| formula | symmetry | method | result |
|---|---|---|---|
| tetragonal Ge4 Sn1 Sr2 Zn3 | P-4m2 | r²SCAN | free-carrier plasma frequency 5.55 eV; root-mean-square Fermi velocity 12.1 ×10⁵ m/s; bulk resistivity × electron mean free path 20.4 ×10⁻¹⁶ Ω m²; ħω_p,min 0.70 eV; maximum plasma frequency 6.78 eV; ρλ product along the best axis 13.7 ×10⁻¹⁶ Ω m² |
| cubic Er4 Ge6 Rh7 | Im-3m | r²SCAN | colour parameter L* 80; CIE a* -3; b* coordinate in CIELAB colour space 9; C* 10 |